Computed values

r²SCAN run on CdY2Ag [P4/mmm], constrained to the MgY2Ag lattice finished: frequency of the lowest Γ-point optical mode (negative values denote imaginary frequencies) = 72.62 1/cm
r²SCAN run on HgCd6SeTe6 [R3m] finished: frequency of the lowest Γ-point optical mode (negative values denote imaginary frequencies) = 14.98 1/cm, direction-averaged lattice contribution to the thermal conductivity at room temperature = 1.570 W/(m K), lattice thermal conductivity perpendicular to the c axis at room temperature = 1.731 W/(m K), phonon thermal conductivity along the c-axis at room temperature = 1.247 W/(m K), mean κ_lat of the monoisotopic crystal at room temperature = 1.583 W/(m K)
HSE run on Sc3ZnC [Pm-3m] finished: frequency of the lowest Γ-point optical mode (negative values denote imaginary frequencies) = 115.4 1/cm
r²SCAN run on In2GaPSb2 [P3m1] finished: frequency of the lowest Γ-point optical mode (negative values denote imaginary frequencies) = 26.23 1/cm
r²SCAN run on stannite Cu2ZnSiTe4 [I-42m], (100) in-plane biaxial strain of -2.4% finished: frequency of the lowest Γ-point optical mode (negative values denote imaginary frequencies) = 53.36 1/cm
GGA-PBEsol run on PtCo5Al6 [Cmmm] finished: frequency of the lowest Γ-point optical mode (negative values denote imaginary frequencies) = 120.3 1/cm
GGA-PBEsol run on HgZnCdSe3 [Cc], +1% strain applied along the [010] axis finished: frequency of the lowest Γ-point optical mode (negative values denote imaginary frequencies) = 27.38 1/cm
HSE run on zinc blende CoN, -3% strain applied along the [110] axis finished: frequency of the lowest Γ-point optical mode (negative values denote imaginary frequencies) = 656.3 1/cm
r²SCAN run on Al6P5As [P-4m2], -0.8% uniaxial strain along [001] finished: frequency of the lowest Γ-point optical mode (negative values denote imaginary frequencies) = 84.47 1/cm, direction-averaged lattice contribution to the thermal conductivity at room temperature = 55.97 W/(m K), lattice thermal conductivity perpendicular to the c axis at room temperature = 65.60 W/(m K), phonon thermal conductivity along the c-axis at room temperature = 36.73 W/(m K), mean κ_lat of the monoisotopic crystal at room temperature = 55.97 W/(m K)
SG4 run on BaRhIrGa2 [I-4m2] finished: frequency of the lowest Γ-point optical mode (negative values denote imaginary frequencies) = 93.32 1/cm
r²SCAN run on Al5AsSb4 [Imm2], 1 GPa finished: frequency of the lowest Γ-point optical mode (negative values denote imaginary frequencies) = 58.49 1/cm, direction-averaged lattice contribution to the thermal conductivity at room temperature = 36.91 W/(m K), mean κ_lat of the monoisotopic crystal at room temperature = 37.78 W/(m K)
GGA-PBEsol run on Ce4Pt3GeIn2 [Amm2] finished: frequency of the lowest Γ-point optical mode (negative values denote imaginary frequencies) = 60.72 1/cm
GGA-PBEsol run on In2GaP2As [I-4m2], +1.5% biaxial strain in the (001) plane finished: frequency of the lowest Γ-point optical mode (negative values denote imaginary frequencies) = 57.04 1/cm, direction-averaged lattice contribution to the thermal conductivity at room temperature = 18.74 W/(m K), lattice thermal conductivity perpendicular to the c axis at room temperature = 21.28 W/(m K), mean κ_lat of the monoisotopic crystal at room temperature = 18.90 W/(m K)
r²SCAN run on trigonal BaSi2 [P-3m1] finished: frequency of the lowest Γ-point optical mode (negative values denote imaginary frequencies) = 138.6 1/cm, phonon-limited basal-plane resistivity at room temperature = 27.86 uOhm cm, c-axis electron-phonon resistivity at room temperature = 48.41 uOhm cm, electron-phonon coupling constant λ = 0.343, mean free path of electrons at room temperature = 9.232 nm
GGA-PBEsol run on Y2ScPt6Pd3 [C2/m], (010) in-plane biaxial strain of +0.75% finished: frequency of the lowest Γ-point optical mode (negative values denote imaginary frequencies) = 73.00 1/cm
r²SCAN run on In5Ga2N7 [I-4m2] finished: frequency of the lowest Γ-point optical mode (negative values denote imaginary frequencies) = 63.78 1/cm
HISS run on BaAg2Si2 [I4/mmm] finished: frequency of the lowest Γ-point optical mode (negative values denote imaginary frequencies) = 73.17 1/cm
PET-OMat-S (machine-learned potential) run on MgCuNi2C [P4/mmm] finished: frequency of the lowest Γ-point optical mode (negative values denote imaginary frequencies) = 113.8 1/cm
HISS+SOC run on AuSnSb [F-43m] finished: frequency of the lowest Γ-point optical mode (negative values denote imaginary frequencies) = 80.16 1/cm
HSE run on LaRh2Si2N [I4/mmm], biaxially strained by +4.5% in the (100) plane, cell otherwise fixed finished: frequency of the lowest Γ-point optical mode (negative values denote imaginary frequencies) = 74.86 1/cm
optB86b-vdW run on zinc-blende CdSe [F-43m], +1.5% uniaxial strain along [110] finished: frequency of the lowest Γ-point optical mode (negative values denote imaginary frequencies) = 160.6 1/cm
GGA-PBEsol run on CsCd2BO3BrCl [R3] finished: frequency of the lowest Γ-point optical mode (negative values denote imaginary frequencies) = 23.89 1/cm, mean electronic dielectric constant ε_∞ = 2.668, directionally averaged long-wavelength refractive index = 1.633, signed birefringence (n_ε − n_ω) = 0.009
PET-OMAD-S (machine-learned potential) run on BaRh2Sn [R-3m], +1.5% strain applied along the [0001] axis finished: frequency of the lowest Γ-point optical mode (negative values denote imaginary frequencies) = 62.19 1/cm
MACE-MPA-0 (machine-learned potential) run on CsNaMg2As2 [P4mm] finished: frequency of the lowest Γ-point optical mode (negative values denote imaginary frequencies) = 54.30 1/cm
GGA-PBEsol run on Pt2Pd2Hg [Immm] finished: frequency of the lowest Γ-point optical mode (negative values denote imaginary frequencies) = 63.39 1/cm
GGA-PBEsol run on Sr2NiO2F2 [I4/mmm] finished: frequency of the lowest Γ-point optical mode (negative values denote imaginary frequencies) = 123.3 1/cm
HSE run on CaAlGa3O7 [P1], -1% strain applied along the [010] axis finished: frequency of the lowest Γ-point optical mode (negative values denote imaginary frequencies) = 91.61 1/cm
HSE run on Sc2SbBi [P63/mmc], +1.5% biaxial strain in the (0001) plane, other dimensions held finished: frequency of the lowest Γ-point optical mode (negative values denote imaginary frequencies) = 55.29 1/cm
vdW-DF2 run on Sc2AuAl [P4/mmm] finished: frequency of the lowest Γ-point optical mode (negative values denote imaginary frequencies) = 83.40 1/cm
r²SCAN run on Cu2InGaS4 [I-4], uniaxially strained by +1.5% along [110], zero transverse strain finished: frequency of the lowest Γ-point optical mode (negative values denote imaginary frequencies) = 74.80 1/cm
PET-OMAD-S (machine-learned potential) run on Ga2AlPAs2 [I-4m2] finished: frequency of the lowest Γ-point optical mode (negative values denote imaginary frequencies) = 72.52 1/cm, direction-averaged lattice contribution to the thermal conductivity at room temperature = 31.54 W/(m K), lattice thermal conductivity perpendicular to the c axis at room temperature = 34.95 W/(m K), mean κ_lat of the monoisotopic crystal at room temperature = 32.17 W/(m K)
HSE run on Pd3Cu [Pmmm] finished: frequency of the lowest Γ-point optical mode (negative values denote imaginary frequencies) = 96.25 1/cm